DFT-r2SCAN run on Sr2MgAg3Ge4 (No. 115) finished: field gradient Vzz (Sr) = 3.09 ×10²¹ V/m², field gradient's asymmetry (Sr) = 0.08, quadrupole coupling size (Sr) = 22.8 MHz, highest NQR line (Sr) = 3.79 MHz, field gradient Vzz (Mg) = -0.44 ×10²¹ V/m², field gradient's asymmetry (Mg) = 0.00
r²SCAN shifted to the HSE06 gap run on Na2SrNp2O7 (No. 139) finished: refractive index at long wavelengths = 1.98, electronic permittivity = 3.93, refractive index at 589 nm = 2.06, birefringence at long wavelengths = 0.034, birefringence at 589 nm = 0.063, onset of direct absorption at 1 per μm = 2.99 eV